r2SCAN+U predicts that Ba₂Co(BO₃)₂ (space group C2/m) (absolute temperature 300 K) has a phonon thermal conductivity of 2.5 W/mK, an isotope-pure lattice thermal conductivity (LTC) of 2.5 W/mK, a lattice thermal conductivity at a crystallite size of 100 nm of 2.1 W/mK, a lattice contribution to the thermal diffusivity of 1.1 mm²/s, a CV of 2.31 MJ/(m³ K) and an anharmonic phonon linewidth as a percentage of phonon frequency (weighted by heat capacity) of 3.3.
HSE06 gives indium(III) sulfide (space group R-3c) (pressurized to 4 GPa) a min. optical phonon freq. at Γ (imag. as negative) of 65.87 cm-1.
r2SCAN+rVV10 predicts that a HfN (100)/TiO₂ (100) (P4₂/mnm) junction (remark: this method failed a lab check: work of separation) has a work per unit area to separate the interface into two free surfaces of 1.92 J/m^2.
r2SCAN gives Ca3Pt3Al (space group Cmcm) a bulk modulus B0 of 77 GPa.
r2SCAN predicts that Cᵢ in amorphous Si₄N₂O₅ (arithmetic mean over sites) (remark: the same calculation in HSE06 failed its lab check in oxides; a learned potential made the glass) has a (+2/+1) CTL above the VBM of 0.72 eV, a (+1/0) CTL above the VBM of 0.69 eV, an acceptor ionization energy (0/−1) of 3.03 eV, a (−1/−2) CTL above the VBM of 4.00 eV and a (+2/0) CTL above the VBM of 0.70 eV.
r2SCAN gives the Ni₈Ga₂Sb(001) surface (space group C2/m) (16.4 Å slab) a nearest-neighbor distance averaged over all atoms of 2.431 Å, a separation of the film's two opposite outermost atomic planes of 15.54 Å and a shortest interatomic contact of 2.399 Å.
optB88-vdW gives Al₄Se₃SH₄ (space group P1) an E_form of -0.62 eV per atom.
r2SCAN predicts that Au₆ZnAl₂ (space group Fmmm) has an absolute value of eQV_zz/h at the aluminum nucleus of 1.98 MHz and a highest NQR transition frequency for Al of 0.586 MHz.